| Compound | Symmetry | Method | Remark | Result |
|---|---|---|---|---|
| Pd12Cu4Se3S4 | #217 | r2SCAN | - | net moment per formula unit 0.00 μB |
| NiBe2B2 | Pnnm | PBE | - | total magnetic moment 0.00 μB/formula unit |
| AgHF2 | I4/mcm | r2SCAN | - | total magnetic moment 0.00 μB/formula unit |
| AlB2-type HfB2 | P6/mmm | r2SCAN+rVV10 | - | magnetic moment 0.00 μB/formula unit |
| In6CuNi2 | #139 | r2SCAN | - | total magnetic moment per formula unit 0.00 μB |
| CsBaBi | P4/nmm | r2SCAN+rVV10 | - | total spin moment 0.00 μB/formula unit |
| VTl5O5 | #82 | r2SCAN+rVV10 | - | total spin moment per formula unit 0.00 μB |
| InTl3Cl6 | #14 | r2SCAN+rVV10 | - | magnetic moment 0.00 μB/formula unit |
| awaruite (FeNi3) | - | r2SCAN+rVV10 | - | magnetic moment 5.30 μB per formula unit |
| Al4GaSb5 | #44 | r2SCAN+rVV10 | - | net moment 0.00 μB per formula unit |
| PtTbGe2 | #71 | r2SCAN | 4f moments left out | net magnetic moment 0.00 μB per formula unit |
| inverse spinel Mn2NiO4 | #91 | r2SCAN+U | - | total spin moment 6.00 μB/formula unit |
| Pt4Cu2SiB2S10 | #53 | r2SCAN | - | total magnetic moment per formula unit 0.00 μB |
| C4H24Cl2N8NiO8Te4 | #2 | revPBE0 | another spin order may be lower | magnetic moment per formula unit 2.00 μB |
| TcSiP | #36 | r2SCAN | - | total magnetic moment 0.00 μB per formula unit |
| Am2CaBa3O9 | #164 | r2SCAN | - | magnetic moment per formula unit 0.00 μB |
| Rh2CaB2 | #139 | r2SCAN | - | magnetic moment 0.00 μB per formula unit |
| Na2LiScH6 | R3 | r2SCAN | - | net moment per formula unit 0.00 μB |
| Ni10CoMn | #12 | HSEsol | another spin order may be lower | total spin moment 13.24 μB/formula unit |
| ZnPu2F8 | C2/m | r2SCAN | - | net magnetic moment 0.00 μB/formula unit |
| Co3W | #123 | PBEsol | another spin order may be lower | magnetic moment 3.54 μB per formula unit |
| InMnCu2 | #225 | HSE06+D3 | - | total magnetic moment 4.3 μB per formula unit |
| AlZn2Mn3 | #65 | HSE06 | another spin order may be lower | net moment 11.95 μB/formula unit |
| SnSiN2 | #64 | r2SCAN | - | net magnetic moment 0.00 μB/formula unit |